Y₄AgZn₃ (R3̄m, no. 166) by r2SCAN+rVV10 => magnetization M 0.00 μB/atom
lanthanum chromium borate (R32, no. 155) by r2SCAN+U => magnetization M 0.45 μB/atom
K₃Fe₂Se₄ (Pnma, no. 62) by r2SCAN+rVV10 => magnetization M 0.00 μB/atom
Na₇O(O₂)(PO₄) (P2₁3, no. 198) by r2SCAN => magnetization M 0.00 μB/atom
KGd2CuS4 (Cmcm) by r2SCAN => magnetization M 0.00 μB/atom
RbNiPO₄ (R3̄, no. 148) by r2SCAN+U => magnetization M 0.00 μB/atom
La₄CN (P2/m, no. 10) by r2SCAN+rVV10 => magnetization M 0.07 μB/atom
Ta₃GaC (Cmcm, no. 63) by r2SCAN => magnetization M 0.00 μB/atom
Mo₃MnB₃ (Cmcm, no. 63) by r2SCAN => magnetization M 0.28 μB/atom
Si₂OS₃ (P3̄1m, no. 162) by r2SCAN+rVV10 => magnetization M 0.00 μB/atom
Hf3FeIr2 (Cmmm) by r2SCAN => magnetization M 0.25 μB/atom
Ge2VSe4 (R-3m) by r2SCAN+rVV10 => magnetization M 0.00 μB/atom
Pd4GaGe3 (Pm) by r2SCAN => magnetization M 0.00 μB/atom
PbGdAgS3 (C2/m) by r2SCAN => magnetization M 0.00 μB/atom
orthorhombic Tb₂TiO₅ by r2SCANh (remark: 4f moments left out) => magnetization M 0.00 μB/atom
Mg₃MnO₂(BO₃)₂ (C2/m, no. 12) by r2SCAN+U => magnetization M 0.21 μB/atom